| formula | symmetry | functional | result |
|---|---|---|---|
| film of trigonal SiO2(10-10) on WS2(0001) | - | r2SCAN+rVV10 | shortest distance across the interface 2.45 angstrom |
| Cs2RhBr4F2 | I4/mmm | r2SCAN+rVV10 shifted to the HSE06 gap | static index of refraction (electronic only) 1.96; high-frequency dielectric constant 3.84; refractive index at 589 nm 2.10; birefringence Δn at long wavelengths 0.331; optical anisotropy Δn (589 nm) 0.550; absorption threshold for vertical transitions at α = 1 μm⁻¹ 1.38 eV |